DFT (r2SCAN) gives orthorhombic NbVS4 (Pmma) a cell volume V (12 atoms) of 328.5 Å³.

DFT (r2SCAN) predicts that Pt8PdAu3 (C2/m) has a cell volume V (Z = 2) of 378.7 Å³.

DFT-PBEsol gives monoclinic Sn2Hg2S3Te (Cm) a cell volume V (16 atoms) of 389.0 Å³.

r2SCAN+rVV10 predicts that orthorhombic InCdSbTe (Pmn21) has a cell volume V (Z = 2) of 277.2 Å³.

DFT (r2SCAN) predicts that Pt4Si (Cmmm) has a cell volume V (Z = 6) of 461.4 Å³.

r2SCAN+rVV10 gives HfTi2Fe6Si3 (Immm) a cell volume V (Z = 2) of 278.6 Å³.

PET-OMat-S (machine-learned potential) predicts that AuCuSnBi (Pmm2) has a cell volume V of 183.6 Å³ and a number of formula units Z of 2.

r2SCAN+rVV10 predicts that orthorhombic C6H8N2NiO4S (Cmcm) has a cell volume V (88 atoms) of 745.4 Å³.

DFT (r2SCAN) predicts that monoclinic BiCdS2I (C2/m) has a cell volume V of 550.7 Å³, a number of formula units Z of 4 and a volume per atom of 27.53 Å³.

DFT-PBEsol predicts that tetragonal ZnPt2TiLa (I-4m2) has a cell volume V of 192.9 Å³ and a number of formula units Z of 2.

mBEEF predicts that cubic AlLiIrZr (F-43m) has a cell volume V of 244.2 Å³ and a number of formula units Z of 4.

vdW-DF2 predicts that orthorhombic ZnAuSr2 (Amm2) (remark: doubtful: it relaxed to a cell whose proportions differ from the given one's by over 8%) has a cell volume V of 262.2 Å³, a number of formula units Z of 2 and a volume per atom of 32.77 Å³.